| Formula | Symmetry | Method | Remark | Result |
|---|---|---|---|---|
| MgTi3S6 | No. 164 | r2SCAN+rVV10 | - | volume of the conventional unit cell 184.6 Å³; number of formula units Z 1 |
| Eu2PuMoO6 | No. 12 | r2SCAN+U | - | unit cell volume (20 atoms) 284.0 Å³ |
| Sc2Rh6B | Fm-3m | r²SCAN | - | volume of the conventional unit cell 505.1 Å³; number of formula units Z 4 |
| Ti6Mn3TlIn2 | No. 65 | BEEF-vdW | - | conventional cell volume (Z = 2) 396.5 Å³ |
| SnSi3O8 | No. 5 | PW91 | - | unit cell volume (24 atoms) 352.6 Å³ |
| Ga2Se2Te | I41md | GGA-PBEsol | - | volume of the conventional unit cell (20 atoms) 564.2 Å³ |
| TiNiSi4 | F222 | SevenNet-l3i5 (machine-learned potential) | doubtful: it relaxed to a cell whose proportions differ from the given one's by over 8% | unit cell volume (24 atoms) 317.1 Å³ |
| Sc2PdAu | Fm-3m | PET-OMat-S (machine-learned potential) | - | cell volume V (Z = 4) 304.2 Å³ |
| Ba2Cu2STeF2 | No. 99 | GGA-PBEsol | - | conventional cell volume 162.9 Å³; number of formula units Z 1 |
| rutile niobium(IV) oxide | - | PET-OMat-S (machine-learned potential) | - | conventional cell volume 73.68 Å³; number of formula units Z 2; volume per atom 12.28 Å³ |
| Au2RuBr6 | R-3 | r2SCAN+rVV10 | - | unit cell volume (hexagonal axes) 693.9 Å³; number of atoms in the cell 27; volume per atom 25.70 Å³ |
| YPtSi | No. 62 | r²SCAN | - | volume of the conventional unit cell (Z = 4) 223.3 Å³; volume per atom 18.61 Å³ |
| Li2MoOsAl4 | No. 123 | r²SCAN | - | unit cell volume 112.5 Å³; number of atoms in the cell 8 |
| Ir3Ni2PtCu3 | No. 157 | GGA-PBE | - | conventional cell volume (9 atoms) 119.2 Å³; volume per atom 13.24 Å³ |
| Na2La2Th5 | No. 164 | r2SCAN+rVV10 | - | unit cell volume 595.6 Å³; number of atoms in the cell 18; volume per atom 33.09 Å³ |
| Sr2La2Se5 | No. 164 | r2SCAN+rVV10 | - | unit cell volume 286.6 Å³; number of atoms in the cell 9 |
| HfNi2Si2 | No. 139 | SevenNet-0 (machine-learned potential) | - | unit cell volume (Z = 2) 135.9 Å³ |
| SrPtAuSn2 | No. 129 | GGA-PBEsol | - | cell volume 235.1 Å³; number of formula units Z 2; volume per atom 23.51 Å³ |
| BeAg2SnTe4 | No. 40 | GGA-PBEsol | - | cell volume 945.8 Å³; number of atoms in the cell 32; volume per atom 29.56 Å³ |
| Ti2GaC | No. 166 | PET-MAD-S 1.6 (machine-learned potential) | - | unit cell volume (hexagonal axes, Z = 3) 163.5 Å³; volume per atom 13.63 Å³ |
| MgCdS2 | No. 123 | GGA-PBEsol | - | unit-cell volume 74.66 Å³; number of atoms in the cell 4 |
| GaBAs2 | P-4m2 | PET-MAD-S 1.6 (machine-learned potential) | - | unit cell volume (Z = 1) 71.62 Å³ |
| CsLuSiS4 | No. 19 | HSEsol | - | unit-cell volume 721.0 Å³; number of formula units Z 4 |
| In3Au | Fm-3m | GGA-PBEsol | - | conventional cell volume 365.7 Å³; number of formula units Z 4 |
| Sr2Bi2O2Se3 | No. 12 | r²SCAN | - | conventional cell volume 446.8 Å³; number of atoms in the cell 18; volume per atom 24.82 Å³ |
| Pb2SnTiO6 | P4/mmm | GGA-PBE | - | conventional cell volume (10 atoms) 134.4 Å³; volume per atom 13.44 Å³ |
| BaMg3La2 | P4/mmm | r²SCAN | - | cell volume 208.0 Å³; number of atoms in the cell 6; volume per atom 34.67 Å³ |
| La8Ga16O35Se | C2/m | r2SCANh | - | cell volume V 1596 Å³; number of atoms in the cell 120 |
| Na2Tl3PuO6 | No. 12 | r²SCAN | - | unit-cell volume (Z = 2) 396.5 Å³ |
| Cu3ZnAl2 | P4/mmm | HISS | - | cell volume 77.80 Å³; number of atoms in the cell 6 |
| Sr5La2Pd17 | P-3m1 | r²SCAN | - | volume of the unit cell 473.3 Å³; number of atoms in the cell 24 |
| La3P2Se | No. 12 | r2SCAN+SOC | - | cell volume (12 atoms) 336.5 Å³; volume per atom 28.05 Å³ |